Simulation summary

Formula & Space group & Theory & Remark & Heat of formation [eV atom⁻¹] & experimental value \\
\hline
Mg-Sn-Al compound Mg$_6$SnAl & P4/mmm & LAK & - & -0.01 & - \\
ZnInAsTe & R3m & r²SCAN+D3(BJ) & doubtful: it includes the strain energy of another functional's geometry & -0.45 & - \\
copper iron hafnium oxide (CuFeHf$_2$O$_6$) & Pca2$_1$ & r²SCAN+U & - & -2.77 & - \\
iron bromide (FeBr$_2$) & P$\bar{3}$m1 & r²SCAN0 & - & -1.20 & formation enthalpy -248.9 kJ/mol (298.15 K, solution calorimetry) \\
indium gallium arsenide (InGa$_7$As$_8$) & F$\bar{4}$3m & r²SCAN & - & -0.43 & - \\
ZrMoCN & P$\bar{6}$ & HSE06 & doubtful: it includes the strain energy of another functional's geometry & -0.50 & - \\
gallium molybdenum nitride (GaMo$_3$N$_5$) & P2$_1$/m & r²SCAN & - & -0.48 & - \\
lithium barium tantalum oxide (LiBa$_4$Ta$_3$O$_{12}$) & P6$_3$mc & PBE+D3 & - & -3.05 & - \\
CaMg2Hg2 & I4/mmm & r²SCAN & - & -0.36 & - \\
cerium magnesium hydride (CeMg$_2$H$_7$) & P4$_1$2$_1$2 & r²SCAN & - & -0.41 & - \\
Mn-Zn-Ga compound Mn$_4$Zn$_3$Ga$_2$ & I4/mmm & r²SCAN & - & -0.07 & - \\
K$_2$YO$_6$I & Fm$\bar{3}$m & MACE-MPA-0 (machine-learned potential) & - & -1.87 & - \\
Ta-Cr-Mn-Co compound Ta$_2$CrMn$_2$Co & C2/m & RPA@PBEsol & doubtful: it includes the strain energy of another functional's geometry & -0.18 & - \\
TiNi$_6$Pt$_4$ZnAl$_8$ & P4mm & r²SCAN & - & -0.77 & - \\
4H-GaP & - & r²SCAN & - & -0.52 & GaP (cubic, F-43m): formation enthalpy -102 kJ/mol \\
Y-Cu-Al compound Y$_2$Cu$_6$Al & P$\bar{3}$m1 & BLYP & doubtful: it includes the strain energy of another functional's geometry & -0.28 & - \\